DFT results

GGA-PBEsol run on BaZnPt2O6 (space group Amm2) finished: lowest zone-center optical phonon frequency (negative if imaginary) = 80.75 1/cm
DFT-LDA run on strontium indium sulfide (space group I422) finished: directionally averaged hole effective mass (harmonic mean) = 0.885 m0, G_VRH = 22.61 GPa, Young's modulus (Voigt–Reuss–Hill average) = 57.34 GPa, C11 = 65.93 GPa, C12 = 23.17 GPa
HSE06+BSE run on InSbSe3 (space group P3m1), sheet, 1 layer finished: electron–hole binding energy of the lowest direct excitonic state = 0.332 eV, E_X (lowest bright state) = 1.476 eV
r²SCAN run on Ni₃Cu₂Ga₈ (space group Cmmm) finished: plasma frequency ω_p = 6.16 eV, rms electron group velocity at E_F = 7.71 ×10⁵ m/s, product of electrical resistivity ρ and carrier mean free path λ = 10.6 ×10⁻¹⁶ Ω m², lowest plasma frequency ω_p = 5.64 eV, ω_p,max = 6.59 eV, product of resistivity and electron mean free path along the most favourable axis = 9.62 ×10⁻¹⁶ Ω m²
r2SCAN+SOC run on ZnCr5S8 (space group I-4m2) finished: magnetocrystalline anisotropy K = 0.15 MJ/m³, magnetic anisotropy energy (MAE) = 0.048 meV per magnetic atom, spin magnetisation = 0.74 T
r2SCAN with HSE06 band edges run on La₃ONS₂ (space group C2/m), phosphorus at the sulfur position, Wyckoff 4i, x = 0.37, y = 0, z = 0.52, growth conditions giving the defect its lowest formation energy (remark: further charges may be stable) finished: defect formation energy of the -1 charge state for E_F at the valence band edge = 2.55 eV
r2SCAN+U run on KAgNi₂F₆ (space group P4/mmm) finished: volume = 12.6 Å3/atom
r²SCAN run on ScNb₅Ru₆ (space group P2/m) finished: imaginary dielectric function ε_2 (interband only) at 3 eV = 29, imaginary dielectric function ε_2 (interband only) at 5 eV = 16
HSE run on anatase titanium dioxide (space group I4₁/amd), magnesium–aluminum defect pair (Mg_Ti–Al_Ti) (remark: the host may rearrange around Al_Ti–Mg_Ti(0); the host may rearrange around Mg_Ti(+1)) finished: E_b for Al_Ti⁻ + Mg_Ti⁺ → (Al_Ti–Mg_Ti)⁰ (positive means attraction) = 1.38 eV
r²SCAN run on Y₅As₄Se (space group Immm) finished: σ_abs/V for a small spherical nanoparticle in water at λ = 400–700 nm = 9.7 μm²/μm³, σ_abs/V for a small spherical nanoparticle in water at λ = 700–1350 nm = 9.5 μm²/μm³
r²SCAN run on Cu3PSe4 (space group Pmn21), at 300 K finished: phonon thermal conductivity = 3.0 W m-1 K-1, lattice thermal conductivity κ_pure of isotopically pure material = 3.0 W m-1 K-1, lattice thermal conductivity at a grain size of 100 nm = 1.5 W m-1 K-1, phononic thermal diffusivity = 1.6 mm²/s, isochoric volumetric heat capacity = 1.90 MJ/(m³ K), specific-heat-weighted anharmonic phonon linewidth in percent of frequency = 3.4
r2SCAN with HSE06 band edges run on Ca3WO6 (space group R-3), Ni on W's site, site 3a at 0 0 0 finished: unpaired-spin count for q = +1 = 1, unpaired-spin count for q = 0 = 2, unpaired-spin count for q = -1 = 1, unpaired-spin count for q = -2 = 0.00, unpaired-spin count for q = -3 = 1, unpaired-spin count for q = -4 = 2
GGA-PBEsol run on HfPt₂Au (space group P4/mmm), at the lattice parameters of HfPt₂Ni finished: lowest zone-center optical phonon frequency (negative if imaginary) = 122.9 1/cm
r2SCAN+rVV10 run on tetragonal SnF₄(001) on a perovskite PrScO₃(101) substrate finished: work of separation per unit area = 1.51 J m-2, minimum distance across the interface d_min = 1.97 Å, interfacial dipole energy = 2.76 eV
r2SCAN+rVV10 run on C₁₈H₂₈MnN₆O₂S₂ (space group P1̄) finished: O quadrupolar coupling constant C_Q (absolute value) = 10.6 MHz, highest zero-field quadrupole resonance frequency of the O nuclei = 2.91 MHz, principal component of the electric field gradient at the sulfur site = 21.1 ×10²¹ V/m², asymmetry parameter of the electric field gradient at S = 0.10, S quadrupolar coupling constant C_Q (absolute value) = 35.3 MHz, highest zero-field quadrupole resonance frequency of the S nuclei = 17.7 MHz
r²SCAN run on Ra₂IrO₅ (space group Pnma) finished: Λ at κ_cum/κ_L = 0.5 (r2SCAN phonon BTE, 300 K) = 19.8 nm, relative weight of four-phonon processes in the scattering of heat-conducting phonons at 300 K (r2SCAN Boltzmann transport) = 6.8 %
r²SCAN run on Fe5Te4 (space group C2/m) finished: ρ = 7.21 g/cm3
r²SCAN run on Ti₄IrC₂ (space group Cmcm) finished: principal component of the electric field gradient at the carbon site = 0.21 ×10²¹ V/m², asymmetry parameter of the electric field gradient at C = 0.59
r2SCAN+U+rVV10 run on TiMoSiO4(PO4)2 (space group P-1) finished: theoretical direct gap E_g^dir = 2.27 eV
HSE06+SOC run on Ga0.4375Al0.5625N/GaN interface, pseudomorphic on Ga0.4375Al0.5625N(0001) finished: conduction band lineup (GaN measured from Ga0.4375Al0.5625N) = -0.667 eV, theoretical band gap E_g of Ga0.4375Al0.5625N = 4.469 eV, theoretical band gap E_g of GaN = 3.293 eV
r²SCAN run on ZrTi₂O₆ (space group Cm) finished: centre wavenumber of the strongest Raman band = 194 1/cm, area % of the strongest Raman peak = 18, scattering efficiency per unit path length and solid angle of the strongest Raman peak = 480 ×10⁻⁹ per cm per sr, total Raman efficiency S_tot = 2700 ×10⁻⁹ per cm per sr, average electronic permittivity ε_el = 5.39
r²SCAN run on BeCo₂N₂ (space group Pm), ISPIN = 1 finished: ρ = 6.07 g/cm3, cohesive energy E_c = 4.54 eV atom⁻¹, DOS(E_F) = 0.441 per eV per atom
HSE run on 2H-MoS2 (space group P63/mmc), P on S's site next to Ti on Mo's site (remark: P_S–Ti_Mo(-3) may not be converged) finished: M_tot (q = -3) = 0 Bohr magnetons
HSE run on α-calcium pentafluoroaluminate, aluminum on the calcium site finished: (+/-) thermodynamic transition level above the valence band edge = 7.95 eV, (+/-) thermodynamic transition level below the conduction band edge = 1.68 eV
MACE-MPA-0 (machine-learned potential) run on AlSc₃O₆ (space group R3) finished: C44 = 90.77 GPa, Poisson's ratio from the Hill-averaged bulk and shear moduli = 0.284, v_L (polycrystal) = 8.768 km s⁻¹, transverse acoustic velocity v_T in polycrystalline form = 4.817 km s⁻¹, Debye temperature derived from elastic moduli = 717.5 K
r2SCAN+rVV10 run on C₂H₈Co₃O₁₀S₂ (space group P2₁/c) finished: shortest H–O distance = 0.97 Å, shortest H–C distance = 1.09 Å, shortest O–S distance = 1.46 Å, shortest Co–O distance = 2.00 Å
r²SCAN run on K₃Tb₂ErO₆ (space group C2/m) finished: K 3p electron count per atom (filled states) = 6.0, band center ε_3p − E_VBM of occupied K states = -12.21 eV, Tb 5d electron count per atom (filled states) = 1.3, band center ε_5d − E_VBM of occupied Tb states = -1.63 eV, Er 5d electron count per atom (filled states) = 1.2, band center ε_5d − E_VBM of occupied Er states = -1.61 eV
r²SCAN run on InO(OH) (space group Pmn21) finished: specific isochoric heat capacity c_v at T = 298 K = 0.418 J/(g K)
HSE06+SOC run on ScRh₃C (space group Pm3̄m), mobile holes (h⁺) finished: S at carrier concentration 1e+18 cm⁻³ and T = 600 K = 39 μV/K, S at carrier concentration 1e+19 cm⁻³ and T = 600 K = 45 μV/K, S at carrier concentration 1e+20 cm⁻³ and T = 600 K = 97 μV/K, S at carrier concentration 1e+21 cm⁻³ and T = 600 K = 99 μV/K
r2SCAN+SOC run on BaPdSeO₆ (space group P312) finished: energy separation of the spin-split valence bands = 92 meV, magnitude of the conduction-band spin splitting = 24 meV
r2SCAN+rVV10 run on Zn₄In₃GaAs₄Te₄ (space group P1) finished: ρ = 5.63 g/cm3, formation energy with respect to competing phases = 39 meV atom⁻¹, cohesive energy E_c = 2.92 eV atom⁻¹
r²SCAN run on Ni₀.₇₅Cr₀.₂₅B (space group Cmcm), random-alloy phase finished: mixing enthalpy ΔH_mix = 30.2 meV atom⁻¹, mixing enthalpy interaction parameter = 0.322 eV per shared site, ρ = 6.99 g/cm3, relative volume of mixing ΔV_mix/V_Vegard = 0.8 %